NiPSe₃ (C2/m, no. 12) by r2SCAN+rVV10 -> net magnetic moment μ 0.00 μ_B/atom
Li₃RhO₄ (Cmmm, no. 65), +2% biaxial strain in the (010) plane by r2SCAN meta-GGA -> net magnetic moment μ 0.00 μ_B/atom
La₃ThH₈ (Pm3̄m, no. 221) by r2SCAN meta-GGA -> net magnetic moment μ 0.00 μ_B/atom
Mn₃AlAs₃ (C222₁, no. 20) by r2SCAN+rVV10 -> net magnetic moment μ 0.00 μ_B/atom
VRu₃Ir₃ (P6₃/m, no. 176) by r2SCAN meta-GGA -> net magnetic moment μ 0.00 μ_B/atom
TiSi2-type RuAl₂ by r2SCAN meta-GGA -> net magnetic moment μ 0.00 μ_B/atom
Cu2AsF6 (C2/c) by r2SCAN+U+rVV10 -> net magnetic moment μ 0.11 μ_B/atom
AgAsO₂ (Pna2₁, no. 33) by r2SCAN meta-GGA -> net magnetic moment μ 0.00 μ_B/atom
MgIn₂GeN₄ (I4̄, no. 82) by r2SCAN+rVV10 -> net magnetic moment μ 0.00 μ_B/atom
MnSbF9 (P-3) by r2SCAN+rVV10 -> net magnetic moment μ 0.00 μ_B/atom
SmFe₂H₆ (P6/mmm, no. 191) by r2SCAN meta-GGA (remark: 4f moments left out) -> net magnetic moment μ 0.00 μ_B/atom
TaNiRhGa (I4̄m2, no. 119) by r2SCAN meta-GGA -> net magnetic moment μ 0.26 μ_B/atom
K₄Cu₃MgF₁₂ (Cmmm, no. 65) by r2SCAN meta-GGA -> net magnetic moment μ 0.15 μ_B/atom
Mn₃Am₂Sb₄S₁₂ (C2/m, no. 12) by r2SCAN meta-GGA -> net magnetic moment μ 0.00 μ_B/atom
Cr₃Pt₂Pd₅ (P4/mmm, no. 123) by DFT (PBEsol) -> net magnetic moment μ 0.17 μ_B/atom
Y6ReO12 (R-3) by r2SCAN meta-GGA -> net magnetic moment μ 0.05 μ_B/atom
Ga₂SiTe (I4̄2d, no. 122) by r2SCANh -> net magnetic moment μ 0.00 μ_B/atom
TiOCl (Pmmn, no. 59) by r2SCAN+U+rVV10 -> net magnetic moment μ 0.00 μ_B/atom
Hf2FePb (Cmcm) by DFT (PBEsol) -> net magnetic moment μ 0.17 μ_B/atom
CrV₂Te₆ (C2/m, no. 12) by r2SCAN+rVV10 -> net magnetic moment μ 0.58 μ_B/atom
LaCrFeP2 (I-4m2) by r2SCAN meta-GGA -> net magnetic moment μ 0.74 μ_B/atom
ZnFe2Se4 (C2/m) by HSE06 hybrid DFT -> net magnetic moment μ 0.86 μ_B/atom
ScNpZrO6 (P42nm) by r2SCAN meta-GGA -> net magnetic moment μ 0.22 μ_B/atom
Cs₂CuCl₃F (Immm, no. 71) by r2SCAN+rVV10 -> net magnetic moment μ 0.00 μ_B/atom